crystal	symmetry	case	functional	result
Li2TaO3(101)	Immm, #71	half a layer of TaO termination above LiO	r²SCAN	displacement of surface tantalum atoms away from the middle of the slab -0.27 Å; displacement of surface oxygen atoms away from the middle of the slab -0.09 Å
CrPS4(001)	C2/m, #12	2 S termination above S	r2SCAN+rVV10	displacement of surface sulfur atoms away from the middle of the slab 0.02 Å